{"compound": "Ba2GaO3Cl", "space_group": "P4/nmm", "method": "r2SCAN+rVV10", "D_calc [g/cm³]": 5.82, "energy relative to competing phases [meV/atom]": 28, "cohesive energy Ec [eV atom⁻¹]": 5.22}
{"compound": "Bi3ScO3F6", "space_group": "R-3, no. 148", "method": "r²SCAN", "net magnetization [μ_B/atom]": 0.00}